According to VASP (mBJ), a 20-micron 4H-AlN layer with 2E15/cm³ doping has a voltage at breakdown of 11500 V, a peak E-field at breakdown of 6.17 MV/cm, a decimal logarithm of the current density due to tunnelling at breakdown of -10.3 A/cm², a field at which the electron impact ionization coefficient reaches 10⁴ cm⁻¹ of 6.54 MV/cm and an electron drift velocity at the onset of breakdown of 0.717 10⁷ cm/s.